Task: estimate the rev-vdW-DF2 result for BSCl (Amm2, No. 38).
Answer: conventional cell volume 130.9 Å³ and number of formula units Z 2